DFT results

ZrSiC2 in P3m1, trigonal was studied in SCAN+rVV10, where its cell volume (Z = 1) equals 53.09 Å³ and its volume per atom equals 13.27 Å³.

Within DFT (r2SCAN), Ti2Ga in I4/mmm is found to have a unit cell volume (6 atoms) of 97.02 Å³.

Within DFT (PBEsol), Sc3Os2Au in P4/mmm, tetragonal is found to have a volume of the unit cell (6 atoms) of 101.2 Å³.

Within MACE-MPA-0 (machine-learned potential), Ni3Ag in C2/m, monoclinic is found to have a volume of the unit cell (8 atoms) of 102.0 Å³ and a volume per atom of 12.76 Å³.

SrCa3Ir2Ag2N2 in Fmmm, orthorhombic was studied in hybrid DFT (HSE06), where its unit-cell volume equals 810.4 Å³ and its number of atoms in the cell equals 40.

Within r2SCAN+rVV10, NiWB2 in Pm, monoclinic is found to have a unit cell volume (4 atoms) of 36.94 Å³.

Within DFT (r2SCAN), Ba3Pd6In5 in Immm, orthorhombic is found to have a unit-cell volume (Z = 2) of 672.0 Å³ and a volume per atom of 24.00 Å³.

In2Al2NAs3 in P-4m2 was studied in LAK, where its cell volume (Z = 1) equals 183.0 Å³.

Ir4InBi12 in Im-3, cubic was studied in r2SCAN+rVV10, where its volume of the conventional unit cell equals 921.1 Å³, its number of formula units Z equals 2 and its volume per atom equals 27.09 Å³.

Within optB88-vdW, YOs2Al2B in P4/mmm, tetragonal is found to have a conventional cell volume of 96.52 Å³, a number of formula units Z of 1 and a volume per atom of 16.09 Å³.

Within PET-MAD-S 1.6+D3(BJ) (machine-learned potential), Ru4Ge3Si in R3, rhombohedral is found to have a cell volume V (hexagonal axes, 24 atoms) of 332.2 Å³ and a volume per atom of 13.84 Å³.

Within DFT (r2SCAN), Au3Ga in Pm-3m, cubic is found to have a unit cell volume (Z = 1) of 68.52 Å³.

Within DFT (PBE), hcp Au is found to have a volume of the conventional unit cell (2 atoms) of 36.51 Å³.

Within DFT (PBEsol), NbMo in Pm-3m is found to have a volume of the unit cell of 32.55 Å³ and a number of atoms in the cell of 2.

MgCdZn3O5 in Cm was studied in PBE+D3(BJ), where its unit cell volume equals 259.5 Å³, its number of formula units Z equals 2 and its volume per atom equals 12.97 Å³.

Within r2SCAN+rVV10, Bi2Sb in Imma is found to have a volume of the conventional unit cell of 409.1 Å³ and a number of formula units Z of 4.

Pr2Te4O11 in C2/c, monoclinic was studied in hybrid DFT (HSE06), where its cell volume (Z = 4) equals 1085 Å³.

Within DFT (r2SCAN), ScGaO3 in C2/c, monoclinic is found to have a cell volume V (40 atoms) of 474.3 Å³ and a volume per atom of 11.86 Å³.

Within SevenNet-0 (machine-learned potential), NaOH in Pbcm, orthorhombic is found to have a unit cell volume of 120.9 Å³ and a number of atoms in the cell of 12.

RbHg4Bi3 in P4/mmm, tetragonal was studied in SevenNet-l3i5 (machine-learned potential), where its unit cell volume equals 278.0 Å³ and its number of atoms in the cell equals 8.

BaMg11Ag in C2/m was studied in DFT (r2SCAN), where its volume of the conventional unit cell equals 637.5 Å³ and its number of atoms in the cell equals 26.

Within DFT (r2SCAN), Na2MoO4 in Fddd is found to have a cell volume (56 atoms) of 835.5 Å³ and a volume per atom of 14.92 Å³.

Within r2SCAN+rVV10, Ag2PbHgSe2S2 in C2, monoclinic is found to have a unit cell volume (Z = 2) of 424.5 Å³.

Within MACE-MPA-0 (machine-learned potential), Mo5Cu in P4/mmm, tetragonal is found to have a unit-cell volume of 91.55 Å³, a number of formula units Z of 1 and a volume per atom of 15.26 Å³.

Mn4NiTe2 in I4/mcm, tetragonal was studied in DFT (r2SCAN), where its unit cell volume equals 542.1 Å³ and its number of formula units Z equals 4.

Within MS1, La2GaAl2Ge in P-6m2, hexagonal is found to have a volume of the unit cell (6 atoms) of 143.1 Å³.

Cu3Au-type PtCu3 was studied in vdW-DF2, where its conventional cell volume equals 57.36 Å³ and its number of formula units Z equals 1.

Within rev-vdW-DF2, BaPd2As2 in P4/mmm is found to have a conventional cell volume of 112.2 Å³ and a number of atoms in the cell of 5.

Hf2PtSe4Te2 in Cm, monoclinic was studied in PET-MAD-S 1.6+D3(BJ) (machine-learned potential), where its unit cell volume equals 458.7 Å³, its number of formula units Z equals 2 and its volume per atom equals 25.48 Å³.

Cs4RbKAs2 in P-6m2 was studied in DFT (PBEsol), where its unit-cell volume (8 atoms) equals 347.8 Å³.

Within r2SCAN+rVV10, C18H14AuCl2PS in P-1, triclinic is found to have a cell volume V of 864.3 Å³, a number of formula units Z of 2 and a volume per atom of 11.68 Å³.

Within SOGGA11, Mn3Si in R-3m is found to have a cell volume V (hexagonal axes, 12 atoms) of 145.7 Å³.